Calculated properties

- Ag1 Al2 Au2 Y1 [#164]: r²SCAN width of hyperbolic range 0.00 eV, mean interband ε2 from 800 to 2500 nm 33
- Al3 As4 In3 Sb2 [#156], -1% equibiaxial strain in (11-20): MACE-MPA-0 (machine-learned potential) lowest optical phonon at the zone centre (negative if imaginary) 27.62 cm⁻¹
- Rb2MgBr4 [P21/m]: r2SCAN + SOC r2SCAN gap with the coupling 4.76 eV
- In3 Pt1 [#63]: r²SCAN states at the Fermi level 0.24 per eV per atom